Calculated properties

r2SCAN meta-GGA predicts that tetragonal TiBa2O3F2 [P4/nmm, No. 129] has a unit-cell volume of 249.9 Å³ and a number of atoms in the cell of 16. DFT (PBEsol) gives monoclinic Sr3Ba3Se2Te4 [C2, No. 5] a unit-cell volume (Z = 2) of 884.7 Å³. DFT-LDA predicts that C1b SnPtMn has a unit-cell volume of 220.9 Å³ and a number of formula units Z of 4. AM05 predicts that BIBO (BiBO) (remark: it relaxed far from the starting structure) has a volume of the conventional unit cell (Z = 2) of 242.8 Å³. SevenNet-0 (machine-learned potential) predicts that hexagonal manganese diboride (MnB2) [P6/mmm, No. 191] (remark: not the ground state) has a cell volume V of 22.45 Å³ and a number of formula units Z of 1. PET-MAD-S 1.6 (machine-learned potential) gives hexagonal Co3Si [P63/mmc, No. 194] a unit cell volume of 80.94 Å³, a number of formula units Z of 2 and a volume per atom of 10.12 Å³. rev-vdW-DF2 predicts that orthorhombic CdCs2SeS [Ima2, No. 46] has a volume of the conventional unit cell of 750.7 Å³ and a number of formula units Z of 4. r²SCAN+rVV10 gives LiY2AgTe4 [P2/m] a volume of the unit cell (Z = 1) of 229.2 Å³. r²SCAN+rVV10 predicts that tetragonal Cd4BeS5 [I-4m2, No. 119] has a volume of the conventional unit cell (20 atoms) of 451.4 Å³. r2SCAN meta-GGA predicts that tetragonal Pt4Ba2GeSb3 [P-4m2, No. 115] has a cell volume (Z = 1) of 234.5 Å³. r²SCAN+U gives Ba2FeTaO6 [P4/mmm] a cell volume V (20 atoms) of 279.0 Å³ and a volume per atom of 13.95 Å³. MACE-MPA-0 (machine-learned potential) gives Mo4GeSn3 [P-6m2] (remark: doubtful: it relaxed to a cell whose proportions differ from the given one's by over 8%) a volume of the conventional unit cell of 143.8 Å³ and a number of formula units Z of 1. r²SCAN+D3(BJ)-ATM+SOC predicts that Zr3AgZn2 [P4mm] has a unit-cell volume (6 atoms) of 113.4 Å³ and a volume per atom of 18.90 Å³. DFT (PBEsol) gives rhombohedral Sn4CuCo [R-3m, No. 166] a unit cell volume (hexagonal axes) of 364.9 Å³ and a number of atoms in the cell of 18. r2SCAN meta-GGA gives monoclinic PdRuCo2 [P21/m, No. 11] (remark: doubtful) a cell volume V (Z = 2) of 102.4 Å³ and a volume per atom of 12.79 Å³. r²SCAN+U predicts that monoclinic TiNiSiO5 [Cc, No. 9] has a volume of the conventional unit cell (Z = 8) of 694.4 Å³ and a volume per atom of 10.85 Å³.